At the DFT (r2SCAN) level, Ba2Y2Zn8O13 in Cm shows a per-atom electron population of the occupied Ba(5p) states of 5.9, a centroid of the occupied Ba 5p PDOS (E_VBM = 0) of -11.38 eV, a per-atom electron population of the occupied Y(4d) states of 1.2, a centroid of the occupied Y 4d PDOS (E_VBM = 0) of -2.83 eV, a per-atom electron population of the occupied Zn(3d) states of 9.9 and a centroid of the occupied Zn 3d PDOS (E_VBM = 0) of -4.72 eV. At the r2SCAN+rVV10 level, K3ScCl6 in P21/c shows a per-atom electron population of the occupied K(3p) states of 6.0, a centroid of the occupied K 3p PDOS (E_VBM = 0) of -11.25 eV, a per-atom electron population of the occupied Sc(3d) states of 1.5, a per-atom electron population of the occupied Cl(3p) states of 5.6 and a centroid of the occupied Cl 3p PDOS (E_VBM = 0) of -1.20 eV. According to r2SCAN+rVV10, Cs3KAu2As2 in Pm has a per-atom electron population of the occupied As(4s) states of 1.8, a centroid of the occupied As 4s PDOS (E_VBM = 0) of -10.06 eV, a per-atom electron population of the occupied As(4p) states of 4.4 and a centroid of the occupied As 4p PDOS (E_VBM = 0) of -1.66 eV. According to DFT (r2SCAN), Ga2Ti2O7 in P21/c has a per-atom electron population of the occupied Ga(4s) states of 0.5, a centroid of the occupied Ga 4s PDOS (E_VBM = 0) of -5.61 eV, a per-atom electron population of the occupied Ga(4p) states of 0.7, a centroid of the occupied Ga 4p PDOS (E_VBM = 0) of -3.53 eV, a per-atom electron population of the occupied Ti(3d) states of 2.0 and a centroid of the occupied Ti 3d PDOS (E_VBM = 0) of -2.78 eV. At the DFT (r2SCAN) level, Ba3(SeO3)2I2 in C2/c shows a per-atom electron population of the occupied O(2p) states of 5.1 and a centroid of the occupied O 2p PDOS (E_VBM = 0) of -2.59 eV.